Computed values

When MgSi$_2$B$_{12}$ (Pbcm, no. 57) is calculated with r²SCAN, the heat of formation is -0.1 eV atom⁻¹.